DFT results

Calculations on iron(II) ultraphosphate (No. 14) with hybrid DFT (HSE06) yield a calculated minimum vertical gap between the valence and conduction bands of 3.95 eV. Calculations on Sr2EuI6 (No. 12) with r²SCAN+rVV10 yield a calculated minimum vertical gap between the valence and conduction bands of 1.25 eV and a calculated energy gap including spin-orbit interaction of 0.98 eV. Calculations on Ba4Te3Se (No. 47) with hybrid DFT (HSE06) yield a calculated minimum vertical gap between the valence and conduction bands of 2.33 eV, a calculated energy gap including spin-orbit interaction of 2.07 eV and a calculated lowest direct energy gap with spin–orbit effects of 2.07 eV. With hybrid DFT (HSE06), we obtain for CaNb10O18 (Pc) a calculated minimum vertical gap between the valence and conduction bands of 1.06 eV and a calculated energy gap including spin-orbit interaction of 0.90 eV. With DFT (r2SCAN), we obtain for Zn2Sn2AsP3 (C2) a calculated minimum vertical gap between the valence and conduction bands of 1.00 eV and a calculated energy gap including spin-orbit interaction of 0.96 eV. With GW (G0W0 from r²SCAN), we obtain for red lead (No. 55) a calculated minimum vertical gap between the valence and conduction bands of 2.78 eV, a renormalisation factor Z at the valence-band maximum of 0.76, a quasi-particle pole strength at the conduction band bottom of 0.78, a calculated energy gap including spin-orbit interaction of 2.18 eV and a calculated lowest direct energy gap with spin–orbit effects of 2.75 eV. Experimentally, Pb3O4 (red lead, P42/mbc) has a band gap of 2.14 eV. With hybrid DFT (HSE06), we obtain for Cs2RbAu3 (No. 123) a calculated minimum vertical gap between the valence and conduction bands of 1.74 eV, a calculated energy gap including spin-orbit interaction of 0.82 eV and a calculated lowest direct energy gap with spin–orbit effects of 1.38 eV. Calculations on Tl2HfBr4Cl2 (C2/m) with hybrid DFT (HSE06) yield a calculated minimum vertical gap between the valence and conduction bands of 4.26 eV, a calculated energy gap including spin-orbit interaction of 4.00 eV and a calculated lowest direct energy gap with spin–orbit effects of 4.00 eV.